Calculated properties

At the r²SCAN+D4 level, zinc-blende GaSb (space group F-43m) shows a volume of the unit cell (8 atoms) of 227.9 Å³.

According to rev-vdW-DF2, YBiTe3 (space group R3m) has a volume of the unit cell (hexagonal axes, Z = 3) of 513.3 Å³.

At the SevenNet-0 (machine-learned potential) level, Hf₃SnO₈ (space group No. 115) shows a volume of the unit cell of 138.1 Å³ and a number of formula units Z of 1.

At the GGA-PBE level, Sr₃Hf₃Al₂C₂ (space group No. 115) shows a volume of the unit cell of 228.5 Å³ and a number of atoms in the cell of 10.

According to r²SCAN+SOC, Ti₃TaAl₂N₂ (space group No. 156) has a volume of the unit cell of 105.9 Å³ and a number of formula units Z of 1.

At the r²SCAN level, RhIrSb2Se2 (space group P21) shows a volume of the unit cell of 241.6 Å³ and a number of atoms in the cell of 12.

According to vdW-DF3-opt2, Nd₂Ge₃Te₅Se₅ (space group No. 31) has a volume of the unit cell of 816.9 Å³ and a number of formula units Z of 2.

At the GGA-PBE level, PbSiCSn (space group No. 25) shows a volume of the unit cell of 94.24 Å³ and a number of atoms in the cell of 4.

According to r²SCAN+rVV10, Ni2TaTe2S (space group P21/m) has a volume of the unit cell (12 atoms) of 253.7 Å³.

At the GGA-PBEsol level, Cd3S2Te (space group R3m) shows a volume of the unit cell (hexagonal axes) of 497.4 Å³, a number of atoms in the cell of 18 and a volume per atom of 27.63 Å³.

According to r²SCAN, ScFeRu2B2 (space group P-6m2) has a volume of the unit cell (Z = 1) of 75.60 Å³.

At the r²SCAN level, Dy₂V₂O₇ (space group No. 227) shows a volume of the unit cell (88 atoms) of 996.2 Å³ and a volume per atom of 11.32 Å³.